DFT results

When tetragonal Ru2Cu7Al3 (I-4m2) ((001) in-plane biaxial strain of +3%) is calculated with BEEF-vdW, the calculated band gap is 0.0 eV. We ran r2SCAN on tetragonal Nb14FePt (P4/mmm) and found that its d(log moment)/d(log volume) is 2.66 and its bulk modulus (K) is 180 GPa. We ran HSE06 on the point defect Ga_Al in amorphous O0.625Al0.25Si0.125 (remark: this method missed its lab check; a learned potential made the glass; HSE06 spreads holes too much in silica; often inside a band) and found that its σ[ε_vert(-1→-2) − E_VBM] over sites is 0.14 eV. We ran r2SCAN on tetragonal TmPd2Si2 (I4/mmm) and found that its rms displacement of Tm along c at 298 K is 0.081 Å, its rms vibrational amplitude of thulium in a direction perpendicular to c at 298 K is 0.081 Å, its rms displacement of Pd along c at 298 K is 0.085 Å, its rms vibrational amplitude of palladium in a direction perpendicular to c at 298 K is 0.075 Å, its rms displacement of Si along c at 298 K is 0.073 Å and its rms vibrational amplitude of silicon in a direction perpendicular to c at 298 K is 0.078 Å. We ran r2SCAN on Ca6Si2NH (P21/c) and found that its EFG tensor eigenvalue V_zz for Si is 1.34 ×10²¹ V/m², its quadrupole asymmetry parameter for silicon is 0.86, its EFG tensor eigenvalue V_zz for N is 0.155 ×10²¹ V/m², its quadrupole asymmetry parameter for nitrogen is 0.99, its N quadrupolar coupling magnitude is 0.076 MHz and its highest nuclear quadrupole resonance frequency of nitrogen is 0.076 MHz. When Ni2AlSi (P21) is calculated with r2SCAN, the ε_1 at 633 nm is 9.4 and the imaginary part of the dielectric constant at a wavelength of 633 nm is 23. When WPt3Ni (C2/c) is calculated with PBEsol, the density of states within about 0.2 eV of the Fermi energy is 0.840 states/eV per atom, the arithmetic mean of the Voigt and Reuss shear moduli is 122.0 GPa, the Young's modulus E in the Hill approximation is 321.8 GPa, the polycrystalline Poisson's ratio ν (Hill average) is 0.319, the polycrystalline longitudinal sound velocity is 4.864 km/s and the speed of sound (shear waves, polycrystal) is 2.508 km/s. When monoclinic scandium(III) selenide (Sc2Se3) (C2/c) (temp. 300 K) is calculated with r2SCAN, the 50% thermal conductivity accumulation frequency at 100 nm grain size is 62 cm^-1 and the 90% thermal conductivity accumulation frequency at 100 nm grain size is 165 cm^-1. When tetragonal TiTa5Mo4 (P4/mmm) is calculated with r2SCAN, the density ρ is 13.2 g/cm3. When the La 3d core level of monoclinic LaIr3P2 (C2/m) (reference: fcc lanthanum, in space group 225) is calculated with r2SCAN, the initial-state contribution to the core-level shift is -1.20 eV. When tetragonal Hf2AuAl (P4/mmm) is calculated with r2SCAN, the Im ε_inter at ħω = 0.5 eV is 48, the Im ε_inter at ħω = 0.75 eV is 46, the Im ε_inter at ħω = 1 eV is 39, the Im ε_inter at ħω = 1.25 eV is 36, the Im ε_inter at ħω = 1.5 eV is 23 and the Im ε_inter at ħω = 2 eV is 17. When monoclinic Pd5As (C2/m) is calculated with r2SCAN, the elastic shear modulus is 45.7 GPa, the elastic modulus is 125 GPa, the Poisson ratio (ν) is 0.37, the density ρ is 11.1 g/cm3, the bulk modulus (K) is 165 GPa and the universal anisotropy index A^U is 0.56. Experiment gives Pd5As (monoclinic) a density of 11.37 g/cm³ (single crystal, calculated from X-ray cell, X-ray diffraction). We ran r2SCAN on Cu2MnSiS4 (Pmn21) and found that its E_form is -0.7 eV per atom. We ran r2SCAN on tetragonal Pd2Ge (I4/mmm) and found that its EFG tensor eigenvalue V_zz for Pd is 2.42 ×10²¹ V/m², its quadrupole asymmetry parameter for palladium is 0.00, its Pd quadrupolar coupling magnitude is 38.5 MHz, its highest nuclear quadrupole resonance frequency of palladium is 11.6 MHz, its EFG tensor eigenvalue V_zz for Ge is -4.05 ×10²¹ V/m² and its quadrupole asymmetry parameter for germanium is 0.00. We ran r2SCAN on cubic FePtAl2 (Fm-3m) and found that its 450 nm reflectance is 51 %, its 550 nm reflectance is 59 %, its 633 nm reflectance is 59 % and its 650 nm reflectance is 60 %. We ran r2SCAN on orthorhombic Fe5Ni6Ge (Immm) and found that its d(log moment)/d(log volume) is 0.63 and its bulk modulus (K) is 183 GPa.